First-principles data

OsGa3 [P42/mnm], +2.4% biaxial strain in the (001) plane; DFT (r2SCAN); lattice strain Δd/d0 of the (001) planes: -2.556 %
Cu2Ni5V [I4/mmm], (001) biaxial strain, ε = -1.2%; DFT (r2SCAN); lattice strain Δd/d0 of the (001) planes: 1.655 %
Sr2PtCoSi2 [P-4m2], +1.6% biaxial strain in the (001) plane; DFT (r2SCAN); lattice strain Δd/d0 of the (001) planes: -2.257 %
HgNa2Se2 [I4/mmm], (001) biaxial strain, ε = +1.6%; DFT (r2SCAN); lattice strain Δd/d0 of the (001) planes: -0.266 %
Mo5V3 [P4/mmm], (001) biaxial strain, ε = -1.5%; DFT (r2SCAN); lattice strain Δd/d0 of the (001) planes: 1.073 %